We ran r2SCAN+rVV10 on single-layer MoSe2/W(110) and found that its unrelaxed work of separation W_sep is 1.446 J/m2, its height of the monolayer above the substrate surface is 2.484 Å, its WF of the contact is 5.099 eV and its ΔE_vac on adding the sheet is -0.565 eV.
When monolayer SnS on Ti2CCl2 is calculated with r2SCAN+rVV10, the unrelaxed work of separation W_sep is 0.248 J/m2, the height of the monolayer above the substrate surface is 3.38 Å, the WF of the contact is 4.72 eV and the ΔE_vac on adding the sheet is 0.0399 eV.
When monolayer ZrSe2 on Sn(100) is calculated with r2SCAN+rVV10, the unrelaxed work of separation W_sep is 0.443 J/m2, the height of the monolayer above the substrate surface is 3.136 Å, the WF of the contact is 4.228 eV and the ΔE_vac on adding the sheet is 0.911 eV.
We ran r2SCAN+rVV10 on single-layer GeSe/Pt(100) (remark: the sheet didn't stay whole) and found that its unrelaxed work of separation W_sep is 2.69 J/m2, its WF of the contact is 5.83 eV and its ΔE_vac on adding the sheet is -1.58 eV.
When single-layer PdS2/TiSe2 is calculated with r2SCAN+rVV10, the unrelaxed work of separation W_sep is 0.280 J/m2, the height of the monolayer above the substrate surface is 3.161 Å, the WF of the contact is 5.458 eV and the ΔE_vac on adding the sheet is -0.145 eV.
When single-layer WSi2N4/Pb(111) is calculated with r2SCAN+rVV10, the unrelaxed work of separation W_sep is 0.315 J/m2, the height of the monolayer above the substrate surface is 3.581 Å, the WF of the contact is 3.800 eV and the ΔE_vac on adding the sheet is -0.300 eV.
When monolayer phosphorene on IrTe2 is calculated with r2SCAN+rVV10, the unrelaxed work of separation W_sep is 0.335 J/m2, the height of the monolayer above the substrate surface is 3.424 Å, the WF of the contact is 5.091 eV and the ΔE_vac on adding the sheet is -0.055 eV.
When single-layer BiOCl/Pt(110) is calculated with r2SCAN+rVV10, the unrelaxed work of separation W_sep is 0.738 J/m2, the height of the monolayer above the substrate surface is 2.288 Å, the WF of the contact is 5.350 eV and the ΔE_vac on adding the sheet is -0.555 eV.
When single-layer MoSSe (S side down)/Mo(100) is calculated with r2SCAN+rVV10 (remark: the sheet didn't stay whole), the unrelaxed work of separation W_sep is 2.93 J/m2, the height of the monolayer above the substrate surface is 2.04 Å, the WF of the contact is 3.91 eV and the ΔE_vac on adding the sheet is 0.375 eV.
When monolayer BiOCl on Pb(100) is calculated with r2SCAN+rVV10, the unrelaxed work of separation W_sep is 0.259 J/m2, the height of the monolayer above the substrate surface is 3.349 Å, the WF of the contact is 3.925 eV and the ΔE_vac on adding the sheet is 0.432 eV.
When single-layer TiS3/RhTe2 is calculated with r2SCAN+rVV10, the unrelaxed work of separation W_sep is 0.354 J/m2, the height of the monolayer above the substrate surface is 3.24 Å, the WF of the contact is 5.17 eV and the ΔE_vac on adding the sheet is 0.0330 eV.
When single-layer PbI2/Ca2N is calculated with r2SCAN+rVV10 (remark: the sheet didn't stay whole), the unrelaxed work of separation W_sep is 3.066 J/m2, the height of the monolayer above the substrate surface is 2.476 Å, the WF of the contact is 3.589 eV and the ΔE_vac on adding the sheet is 1.466 eV.
When single-layer HfSe2/Pd(111) is calculated with r2SCAN+rVV10, the unrelaxed work of separation W_sep is 1.16 J/m2, the height of the monolayer above the substrate surface is 2.33 Å, the WF of the contact is 5.33 eV and the ΔE_vac on adding the sheet is -0.292 eV.
When single-layer ZrSe2/AuAl2(111) is calculated with r2SCAN+rVV10, the unrelaxed work of separation W_sep is 0.836 J/m2, the height of the monolayer above the substrate surface is 2.39 Å and the WF of the contact is 4.507 eV.
When single-layer HfS2/ZrN(100) is calculated with r2SCAN+rVV10, the unrelaxed work of separation W_sep is 1.774 J/m2, the height of the monolayer above the substrate surface is 2.683 Å, the WF of the contact is 2.151 eV and the ΔE_vac on adding the sheet is 2.831 eV.
When single-layer MoSi2N4/Sc(0001) is calculated with r2SCAN+rVV10, the unrelaxed work of separation W_sep is 0.783 J/m2, the height of the monolayer above the substrate surface is 2.319 Å, the WF of the contact is 3.615 eV and the ΔE_vac on adding the sheet is -0.301 eV.
We ran r2SCAN+rVV10 on single-layer MoSe2/Ag(111) and found that its unrelaxed work of separation W_sep is 0.711 J/m2, its height of the monolayer above the substrate surface is 2.764 Å, its WF of the contact is 4.525 eV and its ΔE_vac on adding the sheet is -0.274 eV.
When single-layer WSi2N4/Y(0001) is calculated with r2SCAN+rVV10 (remark: the sheet didn't stay whole), the unrelaxed work of separation W_sep is 2.17 J/m2, the height of the monolayer above the substrate surface is 2.62 Å, the WF of the contact is 3.17 eV and the ΔE_vac on adding the sheet is 0.810 eV.
When single-layer HfS2/NbN(100) is calculated with r2SCAN+rVV10, the unrelaxed work of separation W_sep is 1.628 J/m2, the height of the monolayer above the substrate surface is 2.589 Å, the WF of the contact is 3.138 eV and the ΔE_vac on adding the sheet is 1.853 eV.
We ran r2SCAN+rVV10 on single-layer TiS3/TiN(110) (remark: the sheet didn't stay whole) and found that its unrelaxed work of separation W_sep is 2.826 J/m2, its height of the monolayer above the substrate surface is 2.376 Å, its WF of the contact is 3.072 eV and its ΔE_vac on adding the sheet is 1.939 eV.
We ran r2SCAN+rVV10 on single-layer α-In2Se3 (tetrahedral In down)/Mo(100) (remark: the sheet didn't stay whole) and found that its unrelaxed work of separation W_sep is 5.188 J/m2, its height of the monolayer above the substrate surface is 1.702 Å, its WF of the contact is 3.927 eV and its ΔE_vac on adding the sheet is 1.442 eV.
When monolayer HfSe2 on PtTe2 is calculated with r2SCAN+rVV10, the unrelaxed work of separation W_sep is 0.265 J/m2, the height of the monolayer above the substrate surface is 3.46 Å, the WF of the contact is 4.41 eV and the ΔE_vac on adding the sheet is 0.567 eV.
When single-layer BiOCl/TiTe2 is calculated with r2SCAN+rVV10, the unrelaxed work of separation W_sep is 0.218 J/m2, the height of the monolayer above the substrate surface is 3.445 Å, the WF of the contact is 5.005 eV and the ΔE_vac on adding the sheet is -0.017 eV.
When single-layer SnO/VN(100) is calculated with r2SCAN+rVV10, the unrelaxed work of separation W_sep is 0.533 J/m2, the height of the monolayer above the substrate surface is 2.941 Å, the WF of the contact is 3.775 eV and the ΔE_vac on adding the sheet is -0.166 eV.
When single-layer α-In2Se3 (tetrahedral In down)/1T-TaS2 is calculated with r2SCAN+rVV10, the unrelaxed work of separation W_sep is 0.254 J/m2, the height of the monolayer above the substrate surface is 3.30 Å, the WF of the contact is 5.192 eV and the ΔE_vac on adding the sheet is 1.293 eV.
When single-layer MoSe2/NiAl(110) is calculated with r2SCAN+rVV10, the unrelaxed work of separation W_sep is 0.743 J/m2, the height of the monolayer above the substrate surface is 2.485 Å, the WF of the contact is 4.901 eV and the ΔE_vac on adding the sheet is -0.423 eV.
When single-layer SnSe/Al(110) is calculated with r2SCAN+rVV10 (remark: the sheet didn't stay whole), the unrelaxed work of separation W_sep is 1.11 J/m2, the height of the monolayer above the substrate surface is 2.47 Å, the WF of the contact is 4.08 eV and the ΔE_vac on adding the sheet is -0.165 eV.
We ran r2SCAN+rVV10 on single-layer InSe/Rh(110) (remark: the sheet didn't stay whole) and found that its unrelaxed work of separation W_sep is 2.03 J/m2, its height of the monolayer above the substrate surface is 2.01 Å and its WF of the contact is 4.56 eV.
We ran r2SCAN+rVV10 on single-layer ZrNCl/Tl(0001) and found that its unrelaxed work of separation W_sep is 0.374 J/m2, its height of the monolayer above the substrate surface is 3.09 Å and its WF of the contact is 3.66 eV.
We ran r2SCAN+rVV10 on single-layer TiS3/ZrSiS and found that its unrelaxed work of separation W_sep is 0.344 J/m2, its height of the monolayer above the substrate surface is 3.14 Å, its WF of the contact is 4.84 eV and its ΔE_vac on adding the sheet is 0.198 eV.
We ran r2SCAN+rVV10 on single-layer Bi2Se3/Re(10-10) (remark: the sheet didn't stay whole) and found that its unrelaxed work of separation W_sep is 4.39 J/m2, its height of the monolayer above the substrate surface is 1.75 Å, its WF of the contact is 4.82 eV and its ΔE_vac on adding the sheet is 0.312 eV.
When single-layer phosphorene/NiAl(110) is calculated with r2SCAN+rVV10, the unrelaxed work of separation W_sep is 1.45 J/m2, the height of the monolayer above the substrate surface is 2.28 Å, the WF of the contact is 4.88 eV and the ΔE_vac on adding the sheet is -0.270 eV.